First-principles data

| formula | space group | functional | density of states at the Fermi energy including spin-orbit interaction [per eV per atom] |
|---|---|---|---|
| Fe2Pd6Pt | P21/c | r²SCAN | 0.57 |